DFT results

| Compound | Space group | Theory | Remark | Result | observed |
|---|---|---|---|---|---|
| CoAg2Cu | P4/mmm | DFT (PBEsol) | doubtful | Fermi-surface average of vF 3.016 10⁵ m/s; spin polarization near the Fermi level -69.55 % | - |
| CuAsTe | C2/m | DFT (r2SCAN) | - | Fermi-level density of states g(EF) in the presence of SOC 0.35 per eV per atom | - |
| AgIO3 | Pbca | r2SCAN+rVV10 | - | energy above hull (E_hull) 0.0 meV atom⁻¹; cohesive energy 3.00 eV per atom; volumetric mass density 6.42 g/cm^3; formation energy with SOC -0.355 eV per atom | AgIO3 (Pca21): formation enthalpy -42.02 kcal/mol, or -0.3644 eV/atom (298 K); AgIO3 (orthorhombic, Pca21): density 5.89 g/cm³ |
| SrGeMoO5 | C2/c | r2SCAN+U | - | TN 91 K; magnetic transition temperature from mean-field theory (MFT) 398 K; Curie–Weiss θ 372 K; bandwidth of the spin-wave dispersion 212 meV; fastest spin-wave speed 9.6 km/s; spin-wave velocity along the slowest direction 1.6 km/s | - |